HfZrO4 in Pc, no. 7, La_Zr-Sc_Hf associate, atomically ordered alloy | HSE06 (remark: shallow levels aren't counted) | lowest stable charge: -2 e